AuSb3 (R-3m, #166)
functional: isotropic Eliashberg theory in r2SCAN
Tc obtained from the isotropic Eliashberg equations with the r²SCAN functional: 5.9 K
measured: Au0.25Sb0.75 (alloy, simple cubic, Pm-3m): superconducting temperature 6.7 K (metastable, splat-cooled)

Pnma NiGe(001) on P-6m2 NbN(10-10)
functional: r2SCAN+rVV10
ideal work of separation (W_sep): 2.02 J/m²
minimum interfacial distance: 1.92 angstrom
work function of NiGe minus that of NbN: -1.03 eV

SrFI on BiITe
functional: r2SCAN+rVV10 with HSE06 band edges
remark: this method failed a lab check: barrier for holes
Ev(BiITe) - Ev(SrFI): 1.44 eV

Ra2GaGeN (P21/m, #11)
functional: HSE06
calculated Eg (direct): 0.75 eV
calculated Eg (with SOC): 0.48 eV
calculated minimum direct band gap with spin-orbit coupling: 0.74 eV

1T-TiS2
functional: GFN1-xTB (tight binding)
remark: doubtful: it relaxed to a cell whose proportions differ from the given one's by over 8%
DOS within ~0.4 eV of EF: 1.685 states/eV per atom
highest zone-center phonon frequency of the computed cell: 313.4 cm^-1

CrMn2AuN (P4/mmm, #123)
functional: r2SCAN
remark: doubtful
elastic constant C44: 86.70 GPa
Poisson's ratio from the Hill-averaged bulk and shear moduli: 0.253
longitudinal wave velocity of the polycrystalline aggregate: 5.221 km/s
transverse wave speed cT in a polycrystalline solid: 3.001 km/s
elastic Debye temperature θD: 421.0 K

YFe2GeC (Cmcm, #63)
functional: r2SCAN
average volume per atom: 14.2 Å3/atom

Ra3Bi2O8 (R-3m, #166), (10-11) face
functional: r2SCAN
surface energy per unit area: 0.55 J/m²